| compound | symmetry | case | theory | result |
|---|---|---|---|---|
| orthorhombic CaVO3 | Pnma, #62 | XPS O 1s signal, reference: IrO2, in space group 136 | r2SCAN meta-GGA | XPS binding energy referenced to EF 528.93 eV; BE shift -1.07 eV; ΔBE (initial-state contribution) -1.52 eV; core-level shift due to final-state effects 0.45 eV |
| PdAsS | P213 | S 2p3/2 core level | HSE06 hybrid DFT | XPS binding energy referenced to EF 161.55 eV |
| Ti8CN7 | Fm-3m | C 1s core level, reference: graphite, in space group 194 | r2SCAN meta-GGA | XPS binding energy referenced to EF 282.06 eV; BE shift -2.34 eV; ΔBE (initial-state contribution) -1.09 eV; core-level shift due to final-state effects -1.25 eV |
| Ti2Rh | I4/mmm, #139 | XPS Ti 2p signal, reference: titanium, in space group 194 | r2SCAN meta-GGA | XPS binding energy referenced to EF 453.80 eV; BE shift 0.00 eV; ΔBE (initial-state contribution) -0.13 eV; core-level shift due to final-state effects 0.13 eV |